DFT results

Compound & Symmetry & Method & Bulk modulus [GPa] \\
\hline
Cd4ZnS4Se & R3m & Stillinger-Weber (force field) & 64 \\